Simulation summary

Calculations on zinc metatitanate (R32, rhombohedral) with PBEsol+U (remark: doubtful: it includes the strain energy of another functional's geometry) yield a configurational energy relative to the ordered R-3 structure containing 25% unlike pairs of 33.74 meV/atom.